Calculated properties

r²SCAN+rVV10 gives 1L PtSe2 contacted by Td-MoTe2 a work of separation without relaxation of 0.261 J/m^2, a vertical distance between the monolayer and the surface of 3.391 Å, a WF of the contact of 4.778 eV and a VL shift on addition of the two-dimensional layer of 0.167 eV.

r²SCAN predicts that BaZn(SeO3)2 in No. 14 has a n(O 2p) per atom summed over filled states of 5.0 and a band center ε_2p − E_VBM of occupied O states of -2.50 eV.

r²SCAN+rVV10 gives Ta2Se in No. 129 an imaginary dielectric function ε2 (interband only) at 3 eV of 12 and an imaginary dielectric function ε2 (interband only) at 5 eV of 9.6.

r²SCAN gives Ti2Ag5 in No. 139 a density ρ of 8.77 g/cc, an energy above the convex hull of competing phases of 4 meV/atom, an E_coh of 3.41 eV per atom and a D(EF) of 0.31 per eV per atom.